* CsOH·3H2O (space group P21/c), F on O's site, site 4e at 0.3 0.53 0.11, in the growth that favours it most: r²SCAN+rVV10 with HSE06 band edges defect formation energy at mid-gap 0.08 eV
* Ag7PS6 (space group P213), F on S's site, site 12b at 0.11 0.62 0.12, in the growth that favours it most: r²SCAN with HSE06 band edges defect formation energy at mid-gap 0.81 eV
* orthorhombic Sc2TeSe2 (space group Immm, #71), Se_i defect, Δμ at the growth limit of lowest defect ΔH_f: r²SCAN+rVV10 with HSE06 band edges (remark: further charges may be stable) defect formation energy at mid-gap 1.26 eV
* orthorhombic yttrium silver selenide YAgSe2 (space group P2_12_12_1, #19), H_i defect, Δμ at the growth limit of lowest defect ΔH_f: r²SCAN with HSE06 band edges defect formation energy at mid-gap 1.71 eV
* rhombohedral cesium magnesium hydride CsMgH3 (space group R-3m, #166), H_i defect, chemical potentials set by the host's decomposition products: r²SCAN with HSE06 band edges defect formation energy at mid-gap 0.81 eV
* orthorhombic AlCuSeS (space group I2_12_12_1, #24), Al_Cu defect, Δμ at the growth limit of lowest defect ΔH_f: r²SCAN with HSE06 band edges (remark: further charges may be stable) defect formation energy at mid-gap 1.75 eV
* monoclinic barium tetrafluoroborate (Ba(BF4)2) (space group C2/m, #12), H_i defect, Δμ at the growth limit of lowest defect ΔH_f: r²SCAN with HSE06 band edges defect formation energy at mid-gap 1.86 eV
* tetragonal ZnSrPF (space group P4/nmm, #129), Zn_Sr defect, Δμ at the growth limit of lowest defect ΔH_f: r²SCAN with HSE06 band edges defect formation energy at mid-gap 2.91 eV
* rhombohedral ordered Mg0.5Zn0.5O (space group R-3m, #166), Al_Zn defect, Δμ at the growth limit of lowest defect ΔH_f: r²SCAN with HSE06 band edges defect formation energy at mid-gap -0.41 eV
* orthorhombic titanium tin oxide TiSn3O8 (space group Immm, #71), Va_Ti defect, Δμ at the growth limit of lowest defect ΔH_f: r²SCAN with HSE06 band edges (remark: further charges may be stable) defect formation energy at mid-gap 8.07 eV
* sphalerite zinc telluride, Ta_i defect, Δμ at the growth limit of lowest defect ΔH_f: r²SCAN+rVV10 with HSE06 band edges defect formation energy at mid-gap 4.18 eV
* MgCoBO4 (space group Pnma), N on O's site, site 4c at 0.42 0.25 0.25, in the growth that favours it most: r²SCAN with HSE06 band edges defect formation energy at mid-gap 3.25 eV
* InGaN2 (space group Pmc21), In on Ga's site, in equilibrium with the phases into which the crystal would decompose: r²SCAN with HSE06 band edges defect formation energy at mid-gap 0.13 eV
* SrZrO3 (space group Pnma), Zr on Sr's site, in the growth that favours it most: r²SCAN with HSE06 band edges (remark: further charges may be stable) defect formation energy at mid-gap -2.03 eV
* orthorhombic lanthanum indium sulfide LaInS3 (space group Pnma, #62), Mg_La defect, Δμ at the growth limit of lowest defect ΔH_f: r²SCAN with HSE06 band edges defect formation energy at mid-gap 1.22 eV
* orthorhombic bismuth indium sulfide BiInS3 (space group Pnma, #62), Mg_In defect, Δμ at the growth limit of lowest defect ΔH_f: r²SCAN+rVV10 with HSE06 band edges defect formation energy at mid-gap 0.55 eV